Simulation summary

Y3In2N5 (Immm, No. 71) by r2SCAN → unit cell volume 278.4 Å³, number of formula units Z 2, volume per atom 13.92 Å³
SnTa2O6 (P2_1/m, No. 11) by r2SCAN → unit cell volume (Z = 2) 271.4 Å³
Y6CuTe5 (C2/m, No. 12) by r2SCAN+rVV10 → unit cell volume 682.6 Å³, number of formula units Z 2
La8Hg2Ag (C2/m, No. 12) by PBEsol → unit cell volume (Z = 2) 669.9 Å³